{"compound": "hexagonal nickel(II) telluride", "method": "DFT-r2SCAN", "remark": "the magnetic order is undecided", "total spin moment per formula unit [μB]": 0.00}
{"compound": "C8H10BN", "space_group": "P21", "method": "r2SCAN+D4", "total spin moment per formula unit [μB]": 0.00}
{"compound": "cubic TiSnO3", "space_group": "Pm-3m", "method": "DFT-PBE", "total spin moment per formula unit [μB]": 0.00}
{"compound": "InCdTiCl6", "space_group": "P312", "method": "DFT-r2SCAN", "remark": "another spin order may be lower", "total spin moment per formula unit [μB]": 1.00}
{"compound": "Cs4CoO4", "space_group": "I-4", "method": "DFT-PBE", "total spin moment per formula unit [μB]": 0.00}
{"compound": "Ti4Fe3Rh", "space_group": "P4/mmm", "method": "DFT-r2SCAN", "total spin moment per formula unit [μB]": 1.01}
{"compound": "cherepanovite (rhodium monoarsenide)", "method": "r2SCAN+rVV10", "total spin moment per formula unit [μB]": 0.00}
{"compound": "CoNi2Zn", "space_group": "P4/mmm", "method": "WC", "remark": "other calculations of this phase find no net moment", "total spin moment per formula unit [μB]": 2.43}